r2SCAN+rVV10 predicts that AgIn₂SbTe₂ (I4̄m2) has an effective hole mass parallel to the ab plane of 0.37 m₀ and a hole effective mass along [001] of 0.48 m₀. r²SCAN predicts that Na₈CmO₆ (P1̄) has a [101] hole mass of 2.8 m₀, a hole effective mass mh* at 12° from the b* axis of 12 m₀ and an effective hole mass 13° away from the [101̄] direction of 30 m₀.